First-principles data

Calculations on W2Ga (P-3m1) with r²SCAN yield a unit-cell volume (3 atoms) of 46.44 Å³ and a volume per atom of 15.48 Å³. Calculations on Sr3Ir4Sb4 (I-43m) with PBE yield a unit-cell volume (22 atoms) of 551.8 Å³ and a volume per atom of 25.08 Å³. Calculations on HfTi2Fe2OsAl6 (Cm) with r²SCAN yield a unit-cell volume of 338.5 Å³ and a number of atoms in the cell of 24. Calculations on BaPd12B4 (Im-3) with r²SCAN yield a unit-cell volume of 504.9 Å³ and a number of atoms in the cell of 34. Calculations on InGaSe2 (P-6m2) with optB88-vdW yield a unit-cell volume of 226.3 Å³ and a number of formula units Z of 2. With r2SCAN+rVV10, we obtain for CuCF6 (P2_1) a unit-cell volume of 973.6 Å³ and a number of formula units Z of 10. With r²SCAN, we obtain for FePd2Pt8 (C2/m) a unit-cell volume of 330.0 Å³ and a number of formula units Z of 2. With PBEsol, we obtain for Mg2Cu3O5 (R3m) a unit-cell volume (hexagonal axes, Z = 3) of 341.8 Å³. Calculations on CeCu2Si2 (I4/mmm) with PBEsol yield a unit-cell volume (Z = 2) of 157.7 Å³ and a volume per atom of 15.77 Å³. With LDA, we obtain for trizirconium tetranitride (Zr3N4) (R-3m) a unit-cell volume (hexagonal axes) of 249.4 Å³ and a number of formula units Z of 3. Calculations on SrPt2SnAs (P2_1/m) with r²SCAN yield a unit-cell volume (10 atoms) of 214.0 Å³. Calculations on Zn2CdS3 (Cmc21) with Stillinger-Weber (force field) yield a unit-cell volume of 512.4 Å³ and a number of formula units Z of 4. Calculations on Ag4WO4 (I4/mmm) with r²SCAN yield a unit-cell volume of 255.5 Å³ and a number of formula units Z of 2. With r²SCAN, we obtain for Mn2AlC (R-3m) a unit-cell volume (hexagonal axes) of 135.6 Å³, a number of formula units Z of 3 and a volume per atom of 11.30 Å³. Calculations on Sc2ZrO5 (Cmc2_1) with r²SCAN yield a unit-cell volume of 432.0 Å³, a number of formula units Z of 4 and a volume per atom of 13.50 Å³. Calculations on Zn6Fe10S21 (P1) with r²SCAN yield a unit-cell volume of 1562 Å³ and a number of atoms in the cell of 74.